DFT results

We ran LDA on rock-salt SnS (Fm-3m) and found that its volume of the conventional unit cell is 184.7 Å³ and its number of formula units Z is 4.
When K3VO4 (Pnma) is calculated with r2SCAN, the unit cell volume is 580.5 Å³ and the number of formula units Z is 4.
We ran PBE+D3 on Ga4PAs2Sb (I-42m) and found that its unit cell volume (16 atoms) is 385.9 Å³ and its volume per atom is 24.12 Å³.
We ran PET-OMat-S (machine-learned potential) on GeSnC2 (P3m1) and found that its unit-cell volume is 236.8 Å³, its number of formula units Z is 4 and its volume per atom is 14.80 Å³.
We ran PBE on NiCo2Ge2 (P3m1) and found that its cell volume V (5 atoms) is 65.91 Å³.
When Ca2Ni2GaC (Immm) is calculated with r2SCAN, the unit cell volume is 213.5 Å³, the number of atoms in the cell is 12 and the volume per atom is 17.79 Å³.
We ran r²SCAN+D3(BJ) on TaW3S8 (Pmm2) and found that its unit cell volume is 219.1 Å³ and its number of formula units Z is 1.
We ran r2SCAN on NdCrAsO (P4/nmm) and found that its cell volume V (8 atoms) is 145.0 Å³.
When Pd4ZnAs (Pnma) is calculated with r2SCAN, the unit-cell volume (24 atoms) is 363.4 Å³.
When HfZrS3Se (Pm) is calculated with SevenNet-0+D3(BJ) (machine-learned potential), the volume of the conventional unit cell is 133.3 Å³ and the number of formula units Z is 1.
When Ba2PdHg3Ga4 (P-4m2) is calculated with r²SCAN+SOC, the volume of the unit cell is 240.4 Å³, the number of atoms in the cell is 10 and the volume per atom is 24.04 Å³.
We ran LDA on ZnZrRuRh (F-43m) and found that its volume of the conventional unit cell is 234.4 Å³, its number of formula units Z is 4 and its volume per atom is 14.65 Å³.
When Mg2Ni6B (Fm-3m) is calculated with r2SCAN, the volume of the conventional unit cell (Z = 4) is 402.5 Å³ and the volume per atom is 11.18 Å³.
We ran r2SCAN on Hf3Ru2Cu (P4/mmm) and found that its conventional cell volume is 101.0 Å³, its number of atoms in the cell is 6 and its volume per atom is 16.83 Å³.
When Na5PrW4O16 (I41/a) is calculated with r2SCAN, the unit-cell volume (Z = 4) is 1535 Å³.
When NaHgPS4 (I-4) is calculated with PET-OMat-S (machine-learned potential), the unit cell volume (Z = 2) is 391.0 Å³.